Within DFT-r2SCAN, EuLiPS4 (I41/acd, No. 142) is found to have a hull distance of 0.0 meV per atom, a cohesive energy of 4.00 eV per atom and a ρ_calc of 3.23 g cm⁻³. The point defect Bi_Zn in Bi2ZnBa2 (Ibam, No. 72) was studied in r2SCAN+rVV10 with HSE06 band edges, where its E_ZPL (hole capture, initial charge 0) equals 0.38 eV, its Franck–Condon relaxation energy on hole trapping by the 0 charge state equals 0.30 eV, its average phonon energy for hole capture in charge state 0 equals 10 meV, its lower-bound estimate of the Huang–Rhys parameter S for hole trapping in charge state 0 equals 29.7 and its classical hole capture barrier from the configuration coordinate diagram (initial charge 0) equals 0.01 eV. Hg2PBrCl (C2/m, No. 12) was studied in r2SCAN+rVV10, where its mean Bader atomic volume of mercury equals 23.6 Å3, its mean Bader atomic volume of phosphorus equals 19.7 Å3, its mean Bader atomic volume of bromine equals 29.8 Å3 and its mean Bader atomic volume of chlorine equals 25.7 Å3. Within r2SCAN+rVV10 with HSE06 band edges, the point defect As_Ga in Ga2InAs3 (Cc, No. 9) (site 4a at 0.0 0.42 -0.0) is found to have an emission bandwidth at 300 K for electron capture by a center of charge +2 of 0.24 eV. Within r2SCAN+rVV10, Fr3H2F (Immm, No. 71) is found to have an electron effective mass me* along the a direction of 0.45 m_e, a me*[010] of 0.57 m_e and an electron effective mass along c of 1.6 m_e. a-(SiO2)0.506(Al2O3)0.205(MgO)0.289 was studied in r2SCAN+rVV10 (remark: a learned potential made the glass), where its vibrational specific heat (harmonic, T = 500 K) equals 1.01 J/(g K) and its vibrational specific heat (harmonic, T = 600 K) equals 1.07 J/(g K). In2SbAs (P-4m2, No. 115) was studied in r2SCAN+rVV10, where its formation enthalpy equals -0.26 eV per atom. ZnPtBa2N (P4/mmm, No. 123) was studied in DFT-PBEsol, where its lowest zone-center optical phonon frequency (negative if imaginary) equals 36.35 cm⁻¹.